* TaAg5Zn4 in P4/mmm: DFT (PBEsol) volume of the unit cell (Z = 1) 155.2 Å³
* Li2GeSe2Te in Imm2: HSE06 hybrid DFT volume of the conventional unit cell 309.5 Å³, number of atoms in the cell 12
* SrNiS2O in Cmcm: r2SCAN meta-GGA volume of the unit cell (20 atoms) 342.7 Å³
* Si3C2 in R3m: r2SCAN+rVV10 conventional cell volume (hexagonal axes) 348.9 Å³, number of formula units Z 6